Computed values

When monoclinic SnCoNa₂O₄ (C2/m) is calculated with CHGNet 0.3.0 (machine-learned potential), the volume of the unit cell (16 atoms) is 189.5 Å³.

We ran HSE06 on monoclinic ZrMgLiNaSe₄ (P2/m) and found that its unit cell volume is 174.6 Å³ and its number of formula units Z is 1.